Calculated properties

r2SCAN predicts that TiNi2Cu (Pmmn) has a percent change in lattice parameter a per 1% change in volume of 0.33, a percentage b-axis strain at 1% volumetric strain of 0.35 and a percent expansion of the c axis for 1% volume expansion of 0.32. r2SCAN predicts that ordered W0.75Mo0.25 (Immm) has a percent change in lattice parameter a per 1% change in volume of 0.34, a percentage b-axis strain at 1% volumetric strain of 0.33 and a percent expansion of the c axis for 1% volume expansion of 0.33. r2SCAN predicts that CuNbO3 (C2/m) has a percent change in lattice parameter a per 1% change in volume of 0.32, a percentage b-axis strain at 1% volumetric strain of 0.31 and a percent expansion of the c axis for 1% volume expansion of 0.36. r2SCAN predicts that ZrCoGa (P-62m) has a percent change in lattice parameter a per 1% change in volume of 0.29 and a percent expansion of the c axis for 1% volume expansion of 0.43. r2SCAN gives RuGa2 (Fddd) a percent change in lattice parameter a per 1% change in volume of 0.35, a percentage b-axis strain at 1% volumetric strain of 0.45 and a percent expansion of the c axis for 1% volume expansion of 0.20. r2SCAN gives Mg2Ti3O8 (P6_3mc) a percent change in lattice parameter a per 1% change in volume of 0.20 and a percent expansion of the c axis for 1% volume expansion of 0.60.